First-principles data

With HSE06, we obtain for trigonal TlMo3O8 (thallium molybdenum oxide) in P-3m1 a calculated energy band gap of 1.86 eV. Calculations on tetragonal GaAl2Sb2As in I-4m2 with PBEsol yield a calculated energy band gap of 0.36 eV. Calculations on tetragonal SnZn2O3 (tin zinc oxide) in I4/mmm with PBEsol yield a density of 6.753 g/cm3, a mean nearest-neighbour distance of 2.108 Å, a unit-cell parameter a of 3.299 Å, a c-axis lattice parameter of 13.44 Å and an avg. NN distance at the Sn site (6 neighbors) of 2.348 Å. Experiment gives ZnGa2Se4 (phase not stated) a band gap of 2.2 eV (298 K, approximate). Calculations on tetragonal zinc gallium selenide in P-42c with HSE06 yield a calculated energy band gap of 2.30 eV.